Formula	Symmetry	Method	Result
Ga2Al3As4Sb	Imm2	DFT-PBEsol	unit cell volume 478.6 Å³; number of atoms in the cell 20
ZnGa$_4$As$_4$S	R3m, #160	DFT-PBEsol	unit cell volume (hexagonal axes, 30 atoms) 661.2 Å³
TaO (tantalum(II) oxide)	P4/nmm, #129	optB88-vdW	unit-cell volume 46.15 Å³; number of atoms in the cell 4
C3H9NOSi	P21/c	r²SCAN+rVV10	unit-cell volume 557.4 Å³; number of formula units Z 4
intermetallic PdNi$_6$	C2/m, #12	EAM (force field)	unit cell volume (14 atoms) 161.6 Å³
SiZrO$_4$	I$\bar{4}$m2, #119	SevenNet-l3i5 (machine-learned potential)	conventional cell volume (12 atoms) 142.2 Å³; volume per atom 11.85 Å³
L12 triiron aluminide	-	DFT-r2SCAN	unit-cell volume 48.20 Å³; number of atoms in the cell 4
intermetallic CaTi$_5$Ag	R3m, #160	DFT-r2SCAN	cell volume (hexagonal axes) 412.6 Å³; number of atoms in the cell 21
cesium gold germanide (Cs$_3$AuGe$_4$)	Pmmn, #59	DFT-r2SCAN	cell volume V (Z = 2) 589.3 Å³
scandium telluride (ScTe$_2$)	C2/m, #12	BEEF-vdW	volume of the conventional unit cell (12 atoms) 336.1 Å³
tetragonal lutetium lithium fluoride	-	DFT-r2SCAN	cell volume V (24 atoms) 274.3 Å³
Ti2Zn3Si	Pmm2	DFT-r2SCAN	volume of the conventional unit cell 1147 Å³; number of formula units Z 13
B19 TiPd	Pmma	SevenNet-l3i5 (machine-learned potential)	volume of the unit cell 63.22 Å³; number of formula units Z 2
intermetallic SrAg$_5$Ga	I$\bar{4}$m2, #119	DFT-PBEsol	unit cell volume (14 atoms) 269.7 Å³
rubidium iron fluoride (Rb$_2$FeF$_7$)	I4/mmm, #139	r²SCAN+U	cell volume (Z = 2) 321.6 Å³
intermetallic Ti$_4$TaCo$_3$	P4/mmm, #123	PET-OMat-S (machine-learned potential)	unit cell volume (Z = 1) 114.5 Å³
calcium gold palladium germanide (CaAuPdGe$_2$)	I$\bar{4}$m2, #119	r²SCAN+rVV10	unit-cell volume 192.9 Å³; number of formula units Z 2
RuSi2	Fm-3m	LDA+SOC	unit cell volume (12 atoms) 175.4 Å³; volume per atom 14.62 Å³
ZrGeSi$_2$O$_8$	C2/m, #12	DFT-r2SCAN	conventional cell volume 225.3 Å³; number of atoms in the cell 24
Mo$_4$SeTe$_7$	P3m1, #156	DFT (LDA)	cell volume 277.5 Å³; number of formula units Z 1; volume per atom 23.12 Å³
AlS (aluminium monosulfide)	R3m, #160	DFT-r2SCAN	volume of the unit cell (hexagonal axes, 12 atoms) 272.0 Å³; volume per atom 22.67 Å³
barium copper phosphide (BaCuP)	P$\bar{6}$m2, #187	r²SCAN+rVV10	cell volume 68.67 Å³; number of atoms in the cell 3
cesium magnesium gold selenide (CsMgAuSe$_2$)	Cmme, #67	DFT-PBEsol	cell volume V 576.3 Å³; number of atoms in the cell 20
brownmillerite C2A	-	r²SCAN+rVV10	cell volume (36 atoms) 403.2 Å³
Al2SnO5	C2/c	r²SCAN+rVV10	cell volume V (32 atoms) 317.8 Å³
Hf3SnS8	P2	PBEsol+D3(BJ)-ATM	conventional cell volume 251.5 Å³; number of formula units Z 1; volume per atom 20.96 Å³
AgCuInGaSe$_4$	I$\bar{4}$, #82	r²SCAN+rVV10	unit cell volume 389.4 Å³; number of formula units Z 2; volume per atom 24.34 Å³
MoTe$_2$ (molybdenum(IV) telluride)	Pnnm, #58	r²SCAN+SOC	volume of the conventional unit cell 143.9 Å³; number of formula units Z 2
copper cadmium sulfide (Cu$_2$CdS$_2$)	C222, #21	DFT-r2SCAN	unit-cell volume (10 atoms) 214.2 Å³
cubic strontium difluoride	-	PBEsol+D3(BJ)	unit cell volume 185.7 Å³; number of formula units Z 4
MgB2C2	Pnnm	DFT-PBEsol	volume of the conventional unit cell (10 atoms) 91.60 Å³
ThCr2Si2-type LaNi$_2$As$_2$	-	DFT-PBE	volume of the conventional unit cell 175.5 Å³; number of atoms in the cell 10; volume per atom 17.55 Å³